Simulation summary

PBEsol predicts that La3Cu2 (I4/mmm) has a lattice parameter along the a axis of 3.623 angstrom, a unit-cell parameter c of 19.02 angstrom, a crystal density of 7.236 g cm⁻³ and a mean NN distance of 3.071 angstrom.
r2SCAN predicts that AlInF4 (C2/c) has a lattice parameter along the a axis of 13.56 angstrom, a unit-cell edge length b of 4.955 angstrom, a unit-cell parameter c of 5.135 angstrom, a crystal density of 4.495 g cm⁻³, a mean NN distance of 1.914 angstrom and an angle β between the conventional lattice vectors a and c of 111.2 degrees.